1. C2 Ga1 P1 V4 in P-6m2: r²SCAN 400–700 nm absorption cross section per volume of a sphere in water in the small-particle limit 12 μm²/μm³, 700–1350 nm absorption cross section per volume of a sphere in water in the small-particle limit 4.4 μm²/μm³
2. Ag2 Mn1 Pt5 in I4/mmm: r²SCAN reflectivity (450 nm) 63 %, reflectivity (550 nm) 62 %, reflectivity (633 nm) 66 %, reflectivity (650 nm) 67 %
3. Mn1 Na3 Se8 Sn3 in R-3m: r2SCAN+rVV10 mean Bader effective charge Q_B of Na 0.85 e, mean Bader effective charge Q_B of Mn 1.18 e, mean Bader effective charge Q_B of Sn 1.30 e, mean Bader effective charge Q_B of Se -0.95 e
4. As2 Zn1 in P43212: r2SCAN shifted to the HSE06 gap calculated absorption onset relative to the band gap 0.20 eV, direct absorption edge (α = 10 μm⁻¹) 2.27 eV, direct contribution to the absorption coefficient at 589 nm 1.8 per μm, ideal PCE at 0.5 μm absorber thickness (direct transitions only) 21.9 %
5. La3YO6 in P3m1: MACE-MPA-0 (machine-learned potential) lowest Γ-point phonon frequency excluding acoustic modes (imaginary reported as negative) 59.54 cm-1
6. Se1 Te1 Ti2 in P21/c: r²SCAN DOS at E_F with SOC 0.56 per eV per atom
7. Pd1 Sb1 Sr1 in P-6m2: DFT-LDA stiffness matrix element C13 45.21 GPa, stiffness matrix element C33 49.81 GPa, stiffness matrix element C44 28.87 GPa, ν (Hill average) 0.324, longitudinal wave speed c_L in a polycrystal 3.720 km s⁻¹, transverse sound velocity v_t of the polycrystalline aggregate 1.899 km s⁻¹
8. 3R-NbSe2 in R3m: r2SCAN+rVV10 shear modulus of elasticity 25.8 GPa, modulus of elasticity in tension 64.9 GPa, Poisson's ratio ν 0.26, theoretical density 6.17 g/cm^3, bulk modulus −V(∂P/∂V) 35.3 GPa, universal anisotropy index A^U 3.8; vs experiment: NbSe2 (P63/mmc): density 6.28 g/cm³, bulk modulus 41 GPa
9. C12H14BrCuN2 in P-1: r2SCAN+rVV10 incompressibility 14 GPa
10. Al1 Mn4 Zn3 in I4/mmm: SOGGA net spin moment 1.44 μ_B/atom
11. S6 Sc2 Tl2 U1 in C2/m: r2SCAN+rVV10 CBM effective mass 4.50 mₑ
12. ZrCoBi in F-43m: r²SCAN low-frequency dielectric constant 28.2
13. AlN (000-1)/FeB4 interface: r²SCAN interface energy E_int 2.18 J m⁻²
14. SrMgAmRuO6 in Pc: r²SCAN abs(m_spin) on Am (SOC) 5.11 Bohr magnetons, abs(m_spin) on Ru (SOC) 1.47 Bohr magnetons, abs(m_spin) on O (SOC) 0.14 Bohr magnetons, total spin moment (SOC included) 2.85 μB per formula unit
15. Bi1 Cl8 K1 Zn2 in R-3: r2SCAN+rVV10 m_h* (ab plane) 4.5 mₑ
16. Mg5HfAu6 in P-1, neutral Hf-on-Mg antisite (site 1 of 3), 24-atom cell: r²SCAN density of states N(E) averaged over approximately E_F ± 0.4 eV 0.391 states/eV per atom